First-principles data

Q: What does HSE06 + SOC give for ZnCdSe (Zn fraction 0.5625)/Zn0.4375Cd0.3125Mg0.25S0.1875Se0.8125, strained to Zn0.625Cd0.375Se (001)?
A: The band offset CBM(Zn0.4375Cd0.3125Mg0.25S0.1875Se0.8125) − CBM(Zn0.5625Cd0.4375Se) is 0.214 eV, the band offset VBM(Zn0.5625Cd0.4375Se) − VBM(Zn0.4375Cd0.3125Mg0.25S0.1875Se0.8125) is 0.295 eV, the calculated bandgap of Zn0.5625Cd0.4375Se is 1.80 eV and the calculated bandgap of Zn0.4375Cd0.3125Mg0.25S0.1875Se0.8125 is 2.31 eV.

Task: estimate the HSE06 + SOC result for In0.25Ga0.75As0.625P0.375/GaAs, strained to GaAs (001).
Answer: band offset CBM(GaAs) − CBM(In0.25Ga0.75As0.625P0.375) 0.028 eV, band offset VBM(In0.25Ga0.75As0.625P0.375) − VBM(GaAs) -0.104 eV, calculated bandgap of In0.25Ga0.75As0.625P0.375 1.380 eV and calculated bandgap of GaAs 1.304 eV

Q: What does HSE06 + SOC give for SiGe (Ge fraction 0.1875)/Si0.5Ge0.40625Sn0.09375, strained to Ge (001)?
A: The band offset CBM(Si0.5Ge0.40625Sn0.09375) − CBM(Si0.8125Ge0.1875) is 0.421 eV, the band offset VBM(Si0.8125Ge0.1875) − VBM(Si0.5Ge0.40625Sn0.09375) is -0.167 eV, the calculated bandgap of Si0.8125Ge0.1875 is 0.513 eV and the calculated bandgap of Si0.5Ge0.40625Sn0.09375 is 0.768 eV.

Task: estimate the a dielectric-dependent hybrid + SOC result for CaZrO3/BaTiO3, strained to CaZrO3 (001) (remark: this method failed a lab check: barrier for electrons).
Answer: band offset CBM(BaTiO3) − CBM(CaZrO3) -2.168 eV

Q: What does HSE06 + SOC give for In0.875Ga0.125As0.4375Sb0.5625/Al0.9375Ga0.0625Sb on InAs0.5Sb0.5(001) (remark: a layer has next to no gap)?
A: The band offset CBM(Al0.9375Ga0.0625Sb) − CBM(In0.875Ga0.125As0.4375Sb0.5625) is 1.035 eV, the band offset VBM(In0.875Ga0.125As0.4375Sb0.5625) − VBM(Al0.9375Ga0.0625Sb) is 0.147 eV, the calculated bandgap of In0.875Ga0.125As0.4375Sb0.5625 is 0.030 eV and the calculated bandgap of Al0.9375Ga0.0625Sb is 1.211 eV.

Q: What does a dielectric-dependent hybrid + SOC give for Ba0.5Pb0.5SnO3/LaLuO3, strained to Ba0.5Pb0.5SnO3 (001) (remark: this method failed a lab check: barrier for electrons)?
A: The band offset CBM(LaLuO3) − CBM(Ba0.5Pb0.5SnO3) is 4.005 eV.

Q: What does HSE06 + SOC give for Al0.0625Ga0.9375As0.375P0.625/In0.0625Al0.9375As0.125P0.875, strained to GaAs (110)?
A: The band offset CBM(In0.0625Al0.9375As0.125P0.875) − CBM(Al0.0625Ga0.9375As0.375P0.625) is -0.285 eV, the band offset VBM(Al0.0625Ga0.9375As0.375P0.625) − VBM(In0.0625Al0.9375As0.125P0.875) is 0.601 eV, the calculated bandgap of Al0.0625Ga0.9375As0.375P0.625 is 1.73 eV and the calculated bandgap of In0.0625Al0.9375As0.125P0.875 is 2.05 eV.

Task: estimate the HSE06 + SOC result for In0.0625Al0.5Ga0.4375Sb/Hg0.3125Cd0.6875S0.3125Se0.6875 on InAs(110) (remark: this method failed a lab check: barrier for electrons).
Answer: band offset CBM(Hg0.3125Cd0.6875S0.3125Se0.6875) − CBM(In0.0625Al0.5Ga0.4375Sb) -1.240 eV

Q: What does HSE06 + SOC give for InGaAs (In fraction 0.6875)/InAs, strained to In0.75Al0.25As (001)?
A: The band offset CBM(InAs) − CBM(In0.6875Ga0.3125As) is -0.0399 eV, the band offset VBM(In0.6875Ga0.3125As) − VBM(InAs) is -0.0494 eV, the calculated bandgap of In0.6875Ga0.3125As is 0.405 eV and the calculated bandgap of InAs is 0.316 eV.

Task: estimate the a dielectric-dependent hybrid + SOC result for CaSnO3/PbSn0.25Ti0.75O3, strained to SrTiO3 (001) (remark: this method failed a lab check: barrier for electrons).
Answer: band offset CBM(PbSn0.25Ti0.75O3) − CBM(CaSnO3) -0.799 eV

Q: What does HSE06 + SOC give for ZnSe/HgMgS (Hg fraction 0.3125), strained to GaAs (110)?
A: The band offset CBM(Hg0.3125Mg0.6875S) − CBM(ZnSe) is -0.442 eV, the band offset VBM(ZnSe) − VBM(Hg0.3125Mg0.6875S) is 0.715 eV, the calculated bandgap of ZnSe is 2.318 eV and the calculated bandgap of Hg0.3125Mg0.6875S is 2.590 eV.

Task: estimate the HSE06 + SOC result for Zn0.8125Mg0.1875Se0.5625Te0.4375/MgSSe (Se fraction 0.6875), strained to InP (001).
Answer: band offset CBM(MgS0.3125Se0.6875) − CBM(Zn0.8125Mg0.1875Se0.5625Te0.4375) 0.194 eV, band offset VBM(Zn0.8125Mg0.1875Se0.5625Te0.4375) − VBM(MgS0.3125Se0.6875) 1.389 eV, calculated bandgap of Zn0.8125Mg0.1875Se0.5625Te0.4375 2.070 eV and calculated bandgap of MgS0.3125Se0.6875 3.653 eV

Task: estimate the HSE06 + SOC result for Zn0.625Cd0.375Te/Zn0.75Mg0.25Te on Zn0.75Cd0.25Te(001).
Answer: band offset CBM(Zn0.75Mg0.25Te) − CBM(Zn0.625Cd0.375Te) 0.276 eV, band offset VBM(Zn0.625Cd0.375Te) − VBM(Zn0.75Mg0.25Te) 0.212 eV, calculated bandgap of Zn0.625Cd0.375Te 1.62 eV and calculated bandgap of Zn0.75Mg0.25Te 2.11 eV

Q: What does HSE06 + SOC give for In0.4375Ga0.5625As0.0625P0.9375/In0.0625Ga0.9375As on GaAs(001)?
A: The band offset CBM(In0.0625Ga0.9375As) − CBM(In0.4375Ga0.5625As0.0625P0.9375) is -0.242 eV, the band offset VBM(In0.4375Ga0.5625As0.0625P0.9375) − VBM(In0.0625Ga0.9375As) is -0.448 eV, the calculated bandgap of In0.4375Ga0.5625As0.0625P0.9375 is 1.88 eV and the calculated bandgap of In0.0625Ga0.9375As is 1.19 eV.

Q: What does HSE06 + SOC give for In0.75Al0.25As0.9375Sb0.0625/InAs, strained to InAs (110)?
A: The band offset CBM(InAs) − CBM(In0.75Al0.25As0.9375Sb0.0625) is -0.257 eV, the band offset VBM(In0.75Al0.25As0.9375Sb0.0625) − VBM(InAs) is -0.007 eV, the calculated bandgap of In0.75Al0.25As0.9375Sb0.0625 is 0.564 eV and the calculated bandgap of InAs is 0.300 eV.

Task: estimate the a dielectric-dependent hybrid + SOC result for β-(In0.125Ga0.875)2O3/β-Al1.25In0.5Ga0.25O3, strained to β-Al1.25In0.5Ga0.25O3 (001).
Answer: band offset CBM(β-Al1.25In0.5Ga0.25O3) − CBM(β-(In0.125Ga0.875)2O3) 0.563 eV, calculated bandgap of β-(In0.125Ga0.875)2O3 4.827 eV and calculated bandgap of β-Al1.25In0.5Ga0.25O3 5.581 eV

Task: estimate the HSE06 + SOC result for ZnCdSe (Zn fraction 0.375)/Hg0.4375Mg0.5625S0.1875Se0.8125, strained to InP (001).
Answer: band offset CBM(Hg0.4375Mg0.5625S0.1875Se0.8125) − CBM(Zn0.375Cd0.625Se) -0.158 eV, band offset VBM(Zn0.375Cd0.625Se) − VBM(Hg0.4375Mg0.5625S0.1875Se0.8125) 0.160 eV, calculated bandgap of Zn0.375Cd0.625Se 1.62 eV and calculated bandgap of Hg0.4375Mg0.5625S0.1875Se0.8125 1.62 eV

Q: What does HSE06 + SOC give for In0.5Ga0.5As0.5P0.5/In0.4375Al0.5625As0.125P0.875, strained to GaAs (001)?
A: The band offset CBM(In0.4375Al0.5625As0.125P0.875) − CBM(In0.5Ga0.5As0.5P0.5) is 0.242 eV, the band offset VBM(In0.5Ga0.5As0.5P0.5) − VBM(In0.4375Al0.5625As0.125P0.875) is 0.549 eV, the calculated bandgap of In0.5Ga0.5As0.5P0.5 is 1.32 eV and the calculated bandgap of In0.4375Al0.5625As0.125P0.875 is 2.11 eV.

Task: estimate the HSE06 + SOC result for In0.1875Al0.5Ga0.3125N/GaN, strained to In0.1875Al0.8125N (0001).
Answer: band offset CBM(GaN) − CBM(In0.1875Al0.5Ga0.3125N) -0.0194 eV, calculated bandgap of In0.1875Al0.5Ga0.3125N 3.37 eV and calculated bandgap of GaN 3.22 eV

Q: What does HSE06 + SOC give for ZnS0.375Se0.625/Al0.875Ga0.125P0.6875Sb0.3125 on Ge(110) (remark: this method failed a lab check: barrier for electrons)?
A: The band offset CBM(Al0.875Ga0.125P0.6875Sb0.3125) − CBM(ZnS0.375Se0.625) is 0.114 eV.

Q: What does a dielectric-dependent hybrid + SOC give for KNbO3/K0.5Na0.5SbO3, strained to K0.5Na0.5SbO3 (001) (remark: this method failed a lab check: barrier for electrons)?
A: The band offset CBM(K0.5Na0.5SbO3) − CBM(KNbO3) is -0.992 eV.

Q: What does a dielectric-dependent hybrid + SOC give for β-(Al0.25Ga0.75)2O3/β-AlGaO3, strained to β-(Al0.25Ga0.75)2O3 (001)?
A: The band offset CBM(β-AlGaO3) − CBM(β-(Al0.25Ga0.75)2O3) is 0.512 eV, the calculated bandgap of β-(Al0.25Ga0.75)2O3 is 5.55 eV and the calculated bandgap of β-AlGaO3 is 6.19 eV.

Q: What does HSE06 + SOC give for CdTe/HgCdTe (Hg fraction 0.3125), strained to CdTe (110)?
A: The band offset CBM(Hg0.3125Cd0.6875Te) − CBM(CdTe) is -0.403 eV, the band offset VBM(CdTe) − VBM(Hg0.3125Cd0.6875Te) is -0.167 eV, the calculated bandgap of CdTe is 1.266 eV and the calculated bandgap of Hg0.3125Cd0.6875Te is 0.696 eV.

Task: estimate the a dielectric-dependent hybrid + SOC result for LaGa0.5Y0.5O3/LaAl0.25Sc0.75O3, strained to LaGa0.5Y0.5O3 (001) (remark: this method failed a lab check: barrier for electrons).
Answer: band offset CBM(LaAl0.25Sc0.75O3) − CBM(LaGa0.5Y0.5O3) -0.391 eV